Computed values

1. AuSb (gold antimonide) [No. 166]: PBEsol cell volume V (hexagonal axes, 12 atoms) 275.5 Å³